Simulation summary

According to r2SCAN+U, CoPO5H (P-1) has a total magnetic moment per formula unit of 0.00 μB.
At the r²SCAN level, TiNa2TeO6 (P-31c) shows a total magnetic moment per formula unit of 0.00 μB.